r2SCAN with HSE06 band edges gives Cl_O in Y3ScO6 (space group Ia-3, No. 206) (in the growth regime where the defect forms most readily) a defect formation energy E^f for a mid-gap Fermi level of 0.02 eV.
r²SCAN gives Cs3NaBe2H8 (space group P-3m1, No. 164) an electron effective mass in the ab plane of 0.89 m₀ and a me*[001] of 0.61 m₀.
r2SCAN+U predicts that DyCrO3 (space group Pnma) (at 600 K) has a median MFP of heat-carrying phonons of 38 nm, a median speed of heat-carrying phonons of 3.1 km/s and a median relaxation time of heat-carrying phonons of 11 ps.
r2SCAN+U predicts that Cs2MnF5 (space group P4/mmm) (at 300 K) has a κL of 1.1 W m⁻¹ K⁻¹, a phonon thermal conductivity of the isotopically pure crystal of 1.1 W m⁻¹ K⁻¹, a polycrystalline lattice thermal conductivity (100 nm grain size) of 0.91 W m⁻¹ K⁻¹, a phonon thermal diffusivity Dph of 0.63 mm²/s, a heat capacity at constant volume (Cv) of 1.69 MJ/(m³ K) and an anharmonic linewidth/frequency (heat-capacity-weighted, %) of 7.1.
r2SCAN+rVV10 gives In4As3P (space group Pmm2, No. 25) an average atomic basin volume of indium from Bader analysis of 22.9 Å^3, an average atomic basin volume of arsenic from Bader analysis of 32.5 Å^3 and an average atomic basin volume of phosphorus from Bader analysis of 30.3 Å^3.
r2SCAN+rVV10 predicts that C6H8ClNO (space group P21/c, No. 14) has an E_above_hull of 163 meV atom⁻¹, an atomization energy per atom of 4.66 eV atom⁻¹ and a volumetric mass density of 1.50 g/cm^3.
r2SCAN+rVV10 predicts that In2Ga3As3S3 (space group Pmm2, No. 25) has a distance between the nearest gallium and sulfur atoms of 2.30 angstrom, a distance between the nearest indium and sulfur atoms of 2.39 angstrom and a distance between the nearest gallium and arsenic atoms of 2.43 angstrom.
r²SCAN gives Th3HgC (space group Pm-3m, No. 221) a heat of formation of -0.3 eV atom⁻¹.
r2SCAN+SOC gives conduction-band electrons in Ag2GeS3 (space group Cmc21, No. 36) a thermoelectric power at 600 K and a carrier density of 1e+18 cm⁻³ of -374 μV K⁻¹, a thermoelectric power at 600 K and a carrier density of 1e+19 cm⁻³ of -189 μV K⁻¹ and a thermoelectric power at 600 K and a carrier density of 1e+20 cm⁻³ of -63 μV K⁻¹.
r2SCAN+rVV10 gives a (100) slab of AsTeSe4 (space group C2/m, No. 12) (terminated by 2 Se over AsTe) a work function φ of 5.5 eV.
r2SCAN+rVV10 predicts that Nb2S3Se (space group Pm, No. 6) has a cell volume per atom of 20 A^3/atom.
OFR2 predicts that Y4AuZn (space group P4/mmm, No. 123) has a heat of formation of -0.4 eV atom⁻¹.
r2SCAN+rVV10 gives Sn2S3Te (space group P3m1) a volumetric mass density of 5.047 g/cm^3, a mean distance to the closest neighbouring atom of 2.650 angstrom, a length of lattice vector a of 3.762 angstrom, a c lattice constant of 12.38 angstrom and an avg. 1NN shell distance (Sn site) of 2.604 angstrom.
r2SCAN+rVV10 predicts that Hf4TiMo (space group Amm2, No. 38) (remark: doubtful: it includes the strain energy of another functional's geometry) has a heat of formation of 0.0 eV atom⁻¹.
HSE06 gives K3Ce3MnS8 (space group R-3m, No. 166) a calculated band gap of 0.9 eV.
r2SCAN+rVV10 gives Na3Sc2PaTe6 (space group C2/m, No. 12) an orbital-resolved DOS at EF for Sc 3d (eV⁻¹ per Sc atom) of 1.51, an orbital-resolved DOS at EF for Pa 6d (eV⁻¹ per Pa atom) of 0.68, an orbital-resolved DOS at EF for Pa 5f (eV⁻¹ per Pa atom) of 2.22, an orbital-resolved DOS at EF for Te 5s (eV⁻¹ per Te atom) of 0.005 and an orbital-resolved DOS at EF for Te 5p (eV⁻¹ per Te atom) of 0.052.